Simulation summary

Within r2SCAN+rVV10 with HSE06 band edges, a Te vacancy defect (Vac_Te) in monoclinic GaTe (Wyckoff 4i, x = 0.34, y = 0, z = 0.32, growth conditions giving the defect its lowest formation energy) is found to have a formation energy with Fermi level at valence band top (charge +2) of 1.95 eV, a formation energy with Fermi level at valence band top (charge 0) of 1.84 eV, a formation energy with Fermi level at valence band top (charge -1) of 2.61 eV, a formation energy with Fermi level at valence band top (charge -2) of 3.64 eV, a formation energy with Fermi level at valence band top (charge -3) of 5.51 eV and a formation energy with Fermi level at valence band top (charge -4) of 7.36 eV.

Fm-3m Al(111) on Fm-3m CoSi2(111) was studied in r2SCAN+rVV10, where its work of separation equals 2.20 J/m², its shortest distance across equals 2.45 Å and its contact potential equals -1.07 eV.